DFT results

Q: What does r2SCAN give for magnesium metaborate (C2/c, monoclinic)?
A: The cell volume is 247.0 Å³ and the number of atoms in the cell is 28.

Task: estimate the MACE-MPA-0 (machine-learned potential) result for BAl3Sb4 (R3m).
Answer: cell volume (hexagonal axes) 650.4 Å³, number of atoms in the cell 24 and volume per atom 27.10 Å³

Task: estimate the rev-vdW-DF2 result for La2AgSn (Fm-3m).
Answer: volume of the conventional unit cell (16 atoms) 475.8 Å³ and volume per atom 29.73 Å³

Task: estimate the PBEsol result for TiCoGe (P31m).
Answer: unit cell volume (9 atoms) 119.4 Å³ and volume per atom 13.27 Å³

Task: estimate the r2SCAN result for AlScInN3 (P2/m).
Answer: cell volume 130.2 Å³ and number of formula units Z 2

Q: What does HSE12+SOC give for intermetallic AuAg2Sn (P4/mmm, tetragonal)?
A: The unit cell volume (Z = 1) is 75.90 Å³.

Q: What does HSE06 give for intermetallic La2Co3RhPt6 (C2/m, monoclinic) (remark: not the ground state; doubtful: the cell isn't fully relaxed)?
A: The volume of the conventional unit cell (24 atoms) is 430.4 Å³.

Q: What does r2SCAN give for Ag4TeS7 (P1, triclinic)?
A: The cell volume V is 284.0 Å³, the number of formula units Z is 1 and the volume per atom is 23.67 Å³.

Q: What does CHGNet 0.3.0 (machine-learned potential) give for intermetallic NiCu3 (Pm-3m, cubic)?
A: The unit cell volume (Z = 1) is 45.89 Å³.

Task: estimate the PBE result for the hafnium nickel boride HfNiB (F-43m, cubic).
Answer: conventional cell volume (12 atoms) 159.5 Å³

Q: What does OFR2 give for Y3Sb2Se (C2/m, monoclinic)?
A: The cell volume V is 324.8 Å³, the number of atoms in the cell is 12 and the volume per atom is 27.07 Å³.

Task: estimate the r2SCAN result for the lanthanum iron oxide La3FeO6 (Cmc21, orthorhombic).
Answer: cell volume V (40 atoms) 634.0 Å³

Task: estimate the PBEsol result for Heusler LiPd2Ge (Fm-3m, cubic).
Answer: cell volume 215.0 Å³, number of atoms in the cell 16 and volume per atom 13.44 Å³

Q: What does LDA give for cubic magnesium germanide?
A: The unit cell volume is 248.8 Å³ and the number of formula units Z is 4.

Q: What does revTPSS give for the molybdenum palladium carbide Mo3Pd3C (C2/m, monoclinic)?
A: The volume of the conventional unit cell is 1142 Å³ and the number of atoms in the cell is 84.

Q: What does PBEsol give for Pt4SiGe3 (Pm, monoclinic)?
A: The conventional cell volume is 126.9 Å³, the number of formula units Z is 1 and the volume per atom is 15.86 Å³.

Task: estimate the GFN1-xTB (tight binding) result for W4SSe7 (Pm, monoclinic).
Answer: unit cell volume 223.1 Å³ and number of formula units Z 1

Task: estimate the PET-OMat-S (machine-learned potential) result for the indium scandium nitride InScN2 (P3m1, trigonal).
Answer: conventional cell volume (4 atoms) 61.14 Å³

Q: What does r²SCAN+U give for the titanium niobium oxide TiNb2O4 (Cm, monoclinic)?
A: The unit cell volume (Z = 16) is 1343 Å³.

Q: What does r2SCAN give for intermetallic ScCu4In (F-43m, cubic)?
A: The volume of the unit cell (Z = 4) is 345.1 Å³.

Q: What does r2SCAN give for Ni15S32 (R-3)?
A: The volume of the conventional unit cell (hexagonal axes, 141 atoms) is 2188 Å³.

Task: estimate the r2SCAN result for intermetallic PrHg2 (P6/mmm, hexagonal) (remark: not the ground state).
Answer: unit-cell volume (Z = 1) 77.62 Å³

Task: estimate the r²SCAN+U+rVV10 result for the copper vanadium oxide CuVO3 (R3c, rhombohedral).
Answer: conventional cell volume (hexagonal axes, 30 atoms) 297.3 Å³

Task: estimate the EAM (force field) result for intermetallic Mg3WPt12 (P4/mmm, tetragonal).
Answer: volume of the conventional unit cell (Z = 1) 251.4 Å³

Task: estimate the MACE-MPA-0+D3(BJ) (machine-learned potential) result for Mo2Se3Te (P3m1, trigonal).
Answer: unit cell volume 128.1 Å³ and number of formula units Z 1

Task: estimate the PET-MAD-S 1.6 (machine-learned potential) result for SnGeSTe (Cm, monoclinic).
Answer: volume of the conventional unit cell 218.7 Å³ and number of atoms in the cell 8

Q: What does r²SCAN+rVV10 give for LiSrIn4 (Immm)?
A: The cell volume is 320.5 Å³ and the number of atoms in the cell is 12.

Q: What does PBEsol give for rock-salt TiN (Fm-3m)?
A: The cell volume is 74.63 Å³ and the number of formula units Z is 4.

Q: What does GFN1-xTB (tight binding) give for Sn4Ge10SiC (P1)?
A: The unit cell volume (Z = 1) is 379.0 Å³ and the volume per atom is 23.69 Å³.

Task: estimate the r2SCAN result for K2B10O14(OH)4·H2O (P-1, triclinic).
Answer: volume of the conventional unit cell (74 atoms) 774.0 Å³

Task: estimate the r²SCAN+rVV10 result for Au3Tl2Te2 (Pmmn).
Answer: unit cell volume 385.7 Å³, number of formula units Z 2 and volume per atom 27.55 Å³

Task: estimate the PBE result for the hafnium cobalt silicide HfCoSi2 (Pmmm, orthorhombic).
Answer: volume of the conventional unit cell (Z = 1) 56.45 Å³ and volume per atom 14.11 Å³